Calculated properties

r2SCAN gives rhombohedral As1 Cu1 Ge1 Se1 (R3m) a mean linear thermal expansion at 300 K of 9.1 ppm/K, a mean linear thermal expansion from 300 to 1000 K of 9.8 ppm/K, a fully quasi harmonic thermal expansion at 300 K of 9.6 ppm/K, an electrons part of thermal expansion of 0.1 ppm/K, a mean Gruneisen parameter at 300 K of 1.05 and a thermal pressure at 300 K of 1.9 MPa/K.